First-principles data

formula & symmetry & system & theory & remark & result & expt. \\
\hline
NaLi3B2F10 & C2/m & - & G0W0+BSE & - & E_b (lowest direct exciton) 2.136 eV; lowest bright exciton energy 10.14 eV; index of refraction n at a wavelength of 589 nm accounting for electron-hole attraction 1.336 & - \\
RbIBr & C2/m & - & HSE06+BSE & - & E_b (lowest direct exciton) 1.857 eV & - \\
CaH₂ & Fm3̄m & (001) biaxial strain, ε = -0.5% & HSE06+BSE & - & E_b (lowest direct exciton) 0.553 eV; index of refraction n at a wavelength of 589 nm accounting for electron-hole attraction 2.309 & - \\
zircon-type HfSiO₄ & - & -1% [110] uniaxial strain & HSE06+BSE & - & E_b (lowest direct exciton) 1.001 eV; lowest bright exciton energy 6.630 eV; index of refraction n at a wavelength of 589 nm accounting for electron-hole attraction 2.013 & - \\
C₅H₈F₄N₂O & C2/c & at p = 2 GPa & HSE06+BSE & - & E_b (lowest direct exciton) 2.919 eV; lowest bright exciton energy 3.521 eV; index of refraction n at a wavelength of 589 nm accounting for electron-hole attraction 1.661 & - \\
MoWPbSrO₈ & I4̄ & - & HSE06+BSE & - & E_b (lowest direct exciton) 1.120 eV; lowest bright exciton energy 3.735 eV; index of refraction n at a wavelength of 589 nm accounting for electron-hole attraction 2.232 & - \\
ZnMg₆O₇ & I4/mmm & - & HSE06+BSE & - & E_b (lowest direct exciton) 0.632 eV; lowest bright exciton energy 5.103 eV; index of refraction n at a wavelength of 589 nm accounting for electron-hole attraction 1.787 & - \\
SiC₂N₄ & Pn3̄m & - & HSE06+BSE & - & E_b (lowest direct exciton) 2.096 eV; lowest bright exciton energy 4.165 eV; strong-absorption onset (α = 10 μm⁻¹) 4.038 eV; reflectance R at λ = 589 nm 8.497 %; index of refraction at 589 nm 1.823 & - \\
(010)-oriented MgSiPAs surface & Cc & 4.1 Å thick & HSE06+BSE & - & E_b (lowest direct exciton) 0.849 eV & - \\
ScYC₃N₆ & Cm & - & HSE06+BSE & - & E_b (lowest direct exciton) 0.778 eV; lowest bright exciton energy 2.679 eV; reflectance R at λ = 589 nm 16.94 %; index of refraction at 589 nm 2.399 & - \\
PbCs₂Se₂O₈ & R3̄m & - & G0W0+BSE & - & E_b (lowest direct exciton) 1.555 eV; lowest bright exciton energy 4.960 eV; index of refraction n at a wavelength of 589 nm accounting for electron-hole attraction 1.848 & - \\
Na₂GeMoN₄ & I4̄ & +1.6% [001] uniaxial strain & HSE06+BSE & - & E_b (lowest direct exciton) 0.512 eV; lowest bright exciton energy 2.537 eV & - \\
Ge2H6O2S & Cmcm & - & HSE06+BSE & - & E_b (lowest direct exciton) 1.381 eV; lowest bright exciton energy 2.964 eV; index of refraction n at a wavelength of 589 nm accounting for electron-hole attraction 1.953 & - \\
YF₃ & P6₃/mmc & - & HSE06+BSE & - & E_b (lowest direct exciton) 1.541 eV; lowest bright exciton energy 8.431 eV; index of refraction n at a wavelength of 589 nm accounting for electron-hole attraction 1.714 & YF3 (Pnma): refractive index 1.46 (at 2500 nm) \\
BiLaBa₂O₆ & C2/m & - & HSE06+BSE & doubtful & E_b (lowest direct exciton) 0.681 eV; index of refraction n at a wavelength of 589 nm accounting for electron-hole attraction 2.224 & - \\
monoclinic Y₂O₃ & - & - & HSE06+BSE & - & E_b (lowest direct exciton) 0.614 eV; index of refraction n at a wavelength of 589 nm accounting for electron-hole attraction 2.076 & refractive index 1.97 (B, at 589 nm) \\
rhombohedral BN & - & (0001) biaxial strain, ε = -1.5% & HSE06+BSE & - & E_b (lowest direct exciton) 0.844 eV; lowest bright exciton energy 5.308 eV; index of refraction n at a wavelength of 589 nm accounting for electron-hole attraction 2.187 & unstrained BN (hexagonal, P63/mmc): exciton binding energy 130 meV, or 0.13 eV; unstrained BN (phase not stated): refractive index 2.1 \\
GaYF₆ & R3̄ & at the lattice parameters of InGaF₆ & HSE06+BSE & - & E_b (lowest direct exciton) 1.951 eV; lowest bright exciton energy 7.884 eV; index of refraction n at a wavelength of 589 nm accounting for electron-hole attraction 1.568 & - \\
SrPbNb4O12 & P2/m & on the lattice of BaSrNb4O12 & HSE06+BSE & - & E_b (lowest direct exciton) 0.581 eV; index of refraction n at a wavelength of 589 nm accounting for electron-hole attraction 2.406 & - \\
TaLaBa₂O₆ & C2/m & - & HSE06+BSE & doubtful & E_b (lowest direct exciton) 0.604 eV; index of refraction n at a wavelength of 589 nm accounting for electron-hole attraction 2.185 & - \\
YLaO₃ & R3̄ & - & HSE06+BSE & doubtful & E_b (lowest direct exciton) 0.668 eV; lowest bright exciton energy 5.257 eV; index of refraction n at a wavelength of 589 nm accounting for electron-hole attraction 2.083 & - \\
Ti₂PbCaO₆ & Pmm2 & - & HSE06+BSE & - & E_b (lowest direct exciton) 0.443 eV; index of refraction n at a wavelength of 589 nm accounting for electron-hole attraction 2.317 & - \\
W₂HfO₈ & P3̄m1 & (0001) biaxial strain, ε = -0.8% & HSE06+BSE & - & E_b (lowest direct exciton) 1.348 eV; lowest bright exciton energy 4.071 eV; index of refraction n at a wavelength of 589 nm accounting for electron-hole attraction 1.982 & - \\
KMnCl3 & Pm-3m & - & HSE06+BSE & - & E_b (lowest direct exciton) 1.190 eV; lowest bright exciton energy 4.357 eV; index of refraction n at a wavelength of 589 nm accounting for electron-hole attraction 1.805 & - \\